crystal  space group  functional  result
Lu3BiSb2O6  C2/m  PBEsol  volume of the unit cell (24 atoms) 403.0 Å³
cubic Nb6TeS  Pm-3  AM05  cell volume 134.5 Å³; number of atoms in the cell 8; volume per atom 16.82 Å³
Mo3W2Al  P4/mmm  HSE06  cell volume V 92.63 Å³; number of formula units Z 1
tetragonal Mn5Ga2Si  I4/mmm  r2SCAN  unit cell volume (16 atoms) 205.6 Å³
TiNbMn3Al  P63mc  r2SCAN  unit cell volume 175.4 Å³; number of atoms in the cell 12
hexagonal RbBeAs  P-6m2  r2SCAN  unit cell volume 73.31 Å³; number of atoms in the cell 3
tetragonal BaPbNb2O6  P4/mmm  PBEsol  conventional cell volume (Z = 1) 133.2 Å³
Ga2AlPAs2  P3m1  HSE06  cell volume 132.1 Å³; number of atoms in the cell 6
VSi3C4  R3m  SevenNet-l3i5 (machine-learned potential)  unit cell volume (hexagonal axes) 256.8 Å³; number of formula units Z 3
La4SbAs2Te  P2/m  TM  unit-cell volume (8 atoms) 249.5 Å³
Al2B2PN3  Fmm2  r²SCAN+D3(BJ)  conventional cell volume (Z = 4) 311.8 Å³
InB3AsSb3  Pmm2  PET-MAD-S 1.6 (machine-learned potential)  unit cell volume (8 atoms) 170.6 Å³
TaMo2Ga  P4/mmm  r²SCAN+rVV10  cell volume V (4 atoms) 63.63 Å³; volume per atom 15.91 Å³
orthorhombic Zr2CuGe4  Cmcm  PET-OMat-S (machine-learned potential)  volume of the unit cell (28 atoms) 490.1 Å³
trigonal NaHgScCl6  P-31c  r²SCAN+rVV10  unit cell volume 451.1 Å³; number of atoms in the cell 18; volume per atom 25.06 Å³
Hf3Co2In3  P-62m  r2SCAN  unit cell volume (Z = 1) 148.5 Å³